formula; space group; functional; surface energy γ of the lowest-energy face in its most stable termination at the nitrogen-rich limit [J m-2]; work function of the most stable termination of the lowest-energy surface in the N-rich limit [eV]
Zr4Os2N; Fd-3m; r²SCAN; 1.90; 3.23